Calculated properties

## Pt-Ni compound PtNi₃ in #166, +3% shear, axes [11̄00] and [0001]
MEAM (force field) results
strain energy: 2.766 meV/atom
shearing stress (τ): 2.459 GPa

## strontium silver copper germanide SrAgCuGe₂ in #119
r2SCAN+SOC results
remark: doubtful: it includes the strain energy of another functional's geometry
enthalpy of formation: -0.35 eV/atom

## Heusler Cu₂MnSn
r²SCAN results
intraband plasma frequency: 6.40 eV
square root of the mean-square Fermi velocity: 9.55 ×10⁵ m/s
ρλ: 12.0 ×10⁻¹⁶ Ω m²
current spin polarisation P: 35 %

## Zr-Ti-Ir compound ZrTi₂Ir₃ in #123
r²SCAN results
wavelength at the reflectance minimum: 460 nm
reflectance at the dip: 50 %

## Ag-Sn compound Ag₅Sn in #65
WC results
DOS near E_F (about ±0.2 eV): 0.288 states/eV per atom

## amorphous Nb₀.₉Si₀.₁O₂.₄₅/1L molybdenum diselenide interface
r2SCAN with hybrid band edges results
remark: a learned potential made the glass; this method failed its lab check
conduction band offset E_c(insulator) − E_c(semiconductor): -0.085 eV
valence band offset E_v(semiconductor) − E_v(insulator): 3.506 eV

## Pr5Si3N9 in Cmce
r²SCAN results
remark: 4f levels left out
distance to the convex hull: 0.0 meV/atom
density: 6.34 g cm⁻³

## amorphous Si61Al30Ti9 oxynitride with 7% N
a learned potential results
density: 2.492 g cm⁻³
number of atoms per unit volume: 72.280 atoms/nm³
cation coordination number (average): 4.117

## Mg2GeO4 in Fd-3m, +3.6% uniaxial strain along [001]
GGA-PBEsol results
lowest zone-center optical phonon frequency (negative if imaginary): 188.3 1/cm
average κ_L at 300 K: 24.28 W/(m·K)
300 K lattice thermal conductivity (LTC) transverse to the c axis: 25.57 W/(m·K)
κ_ph ∥ c at 300 K: 21.69 W/(m·K)
average κ_L at 300 K (isotopically pure): 25.08 W/(m·K)

## Cs4AuIBrCl in P2/m
PET-MAD-S 1.6 (machine-learned potential) results
atomic volume: 48.9 Å^3/atom

## Y₆AuSe₂S₃ in #12
r²SCAN results
elastic constant C46: 21.1 GPa

## β-CdP₂ in #96
r²SCAN results
remark: signs depend on the cell's orientation
Pockels tensor component r41 (electronic part): 0.00 pm/V

## Nb-Mn-Au compound Nb₂MnAu₉ in #123
OFR2 results
theoretical bandgap: 0.00 eV

## Ru-Hf-Sn compound Ru₂HfSn in #123
r²SCAN results
resistivity × MFP, worst axis: 429 ×10⁻¹⁶ Ω m²

## RaNiF4 in Cmc21
r2SCAN+U shifted to the HSE06 gap results
optical absorption edge at 1 μm⁻¹ (direct transitions only): 6.28 eV
theoretical absorption edge offset above E_g: 0.17 eV
optical absorption edge at 10 μm⁻¹ (direct transitions only): 6.85 eV
α_dir(589 nm): 0.00 per μm
ideal solar cell efficiency η (thickness L = 0.5 μm, direct absorption): 0.0 %

## Sc₅CSe₄ in #87
DFT-LDA results
DOS near E_F (about ±0.4 eV): 0.483 states/eV per atom